Computed values

Task: estimate the r²SCAN+rVV10 result for trigonal K2TiF6 in P-3m1, trigonal.
Answer: volume of the unit cell (9 atoms) 125.5 Å³

Q: What does BLYP give for tetragonal La5CSe4 in I4, tetragonal?
A: The volume of the conventional unit cell (Z = 2) is 581.8 Å³.